Crystal & Symmetry & Case & Functional & Work of cleavage [meV/Å²] & Tensile surface stress τ averaged over in-plane directions [N/m] \\
\hline
Ge4SeS3 & P-1 & (001) surface, ending in 2 Ge over 2 S & r²SCAN+rVV10 & 32.4 & 0.0 \\
InGeTe3 & P-31m & (0001) surface, ending in 3 Te over Ge & r²SCAN+rVV10 & 17.9 & 0.1 \\